The (11-20) surface of CaPd2Al3 (P6/mmm) (ending in 2 Al over Al) was studied in r2SCAN meta-GGA, where its vacuum work function equals 4.3 eV.
Sc$_{4}$Ni$_{2}$Cu (R-3m) was studied in r2SCAN meta-GGA, where its volume per atom equals 18 Å³/atom.
TiAgF$_{6}$ (P-1) was studied in GGA-PBEsol, where its magnetic moment per atom equals 0.1 μB per atom.
Na$_{6}$CoSe$_{4}$ (P6$_{3}$mc) was studied in r2SCAN meta-GGA, where its average second-order on-site IFC of Na atoms equals 33 N/m, its average second-order on-site IFC of Co atoms equals 114 N/m and its average second-order on-site IFC of Se atoms equals 77 N/m.
Within r2SCAN+rVV10, a tetragonal ZnSiAs$_{2}$(101)/tetragonal CuInS$_{2}$(101) stack, fit 2 is found to have an ideal work of separation of 0.87 J m⁻², a closest atomic contact across the interface of 2.32 Å and an interfacial dipole of -0.29 eV.
Within r2SCAN meta-GGA, W$_{2}$C (P-31m) is found to have a crystal density of 16.85 g/cc, a formation energy ΔE$_{cp}$ relative to the most competing phases of 127 meV/atom, a cohesive energy (E$_{coh}$) of 7.84 eV atom⁻¹ and a D(E$_{F}$) of 0.54 per eV per atom. When W2C (hexagonal) is measured, the cohesive energy is 8.44 eV per atom (atomization energy from thermochemical data at 298 K). When W2C (phase not stated) is measured, the density is 17.2 g/cm³ (298 K).
FeCo7 (Fm-3m) was studied in GGA-PBEsol, where its ΔH$_{f}$ equals 0.0 eV atom⁻¹.
Within PET-MAD-S 1.6+D3(BJ) (machine-learned potential), ordered Cd$_{0.4}$Hg$_{0.6}$Te (R3m) is found to have a ΔH$_{f}$ of -0.3 eV atom⁻¹.